First-principles data

antifluorite Rb2Se / GGA-PBE / unit-cell volume (12 atoms) 534.8 Å³
CaAg2S2 in P-3m1 / GGA-PBEsol / unit-cell volume (Z = 1) 99.08 Å³